First-principles data

compound, space group, method, result
Sr2GeO4, P21/c, r2SCAN, band edge's slope at 300 K (valence edge at a fixed lattice) 0.90 meV/K; band edge's zero point shift (valence edge at a fixed lattice) 577 meV; band edge's shift at 300 K (valence edge at a fixed lattice) 753 meV
TlDyP2Se6, P21, r2SCAN, band edge's slope at 300 K (conduction edge at a fixed lattice) -0.41 meV/K; band edge's zero point shift (conduction edge at a fixed lattice) -63 meV; band edge's shift at 300 K (conduction edge at a fixed lattice) -153 meV